Ge2AsF [Pmn21]; rev-vdW-DF2; unit cell volume (8 atoms): 165.0 Å³
Ag2ZnO2 [P21/c]; PBE; volume of the conventional unit cell (Z = 4): 300.6 Å³
CdMg4S4Se [R3m]; PBEsol; unit-cell volume (hexagonal axes): 709.4 Å³; number of formula units Z: 3
WAlB3 [Cm]; PBEsol; unit cell volume: 101.8 Å³; number of atoms in the cell: 10; volume per atom: 10.18 Å³
α-AgGaO2 [R-3m]; HSE06; cell volume V (hexagonal axes): 144.4 Å³; number of atoms in the cell: 12; volume per atom: 12.03 Å³
Hf3MnN [Cmcm]; r²SCAN; cell volume V (Z = 4): 328.8 Å³; volume per atom: 16.44 Å³
CaLaZn3In [P3m1]; r²SCAN; unit cell volume (Z = 1): 142.7 Å³
Rh5In2As [Pbam]; r²SCAN; unit cell volume: 245.0 Å³; number of formula units Z: 2
Nb2Fe5SiB2 [P4/mbm]; r²SCAN; unit cell volume (Z = 2): 210.2 Å³
Cs2LiMoF6 [Fm-3m]; PBEsol; unit-cell volume: 632.6 Å³; number of formula units Z: 4
CsCl-type ErZn; PBEsol; unit cell volume: 43.09 Å³; number of atoms in the cell: 2
Sr3HfTiO7 [I4mm]; MACE-MPA-0 (machine-learned potential); unit cell volume (24 atoms): 340.1 Å³
Ga2Se3 [R-3m]; r2SCAN+D4; cell volume V (hexagonal axes, 15 atoms): 327.3 Å³
Pd3Pb [R-3m]; MACE-MPA-0 (machine-learned potential); unit cell volume (hexagonal axes, 12 atoms): 209.8 Å³
MoGeSi [I4mm]; PBEsol; unit cell volume: 86.13 Å³; number of formula units Z: 2
HfZrC2 [Pmmn]; r²SCAN; cell volume: 102.2 Å³; number of formula units Z: 2
RbKNaReO4 [I-4]; revPBE0; volume of the conventional unit cell (Z = 2): 303.2 Å³
Zr2Se3Te [Cm]; r2SCAN+D3(BJ); unit cell volume: 325.0 Å³; number of formula units Z: 2; volume per atom: 27.08 Å³
ordered In0.5Ga0.25Al0.25As [Cm]; LDA; cell volume V (16 atoms): 401.9 Å³; volume per atom: 25.12 Å³
Be3CdTe4 [P-43m]; PET-MAD-S 1.6 (machine-learned potential); unit cell volume (Z = 1): 204.8 Å³
α-Na2MoO4; HSE06; volume of the unit cell: 758.2 Å³; number of atoms in the cell: 56; volume per atom: 13.54 Å³
IrRu4Ni3 [P2/m]; r²SCAN; cell volume: 101.2 Å³; number of atoms in the cell: 8
TiGeSi2O8 [P3]; PBEsol; unit cell volume: 214.7 Å³; number of formula units Z: 1
Mg2ZnV2O8 [C2/m]; LDA; volume of the conventional unit cell (Z = 2): 277.7 Å³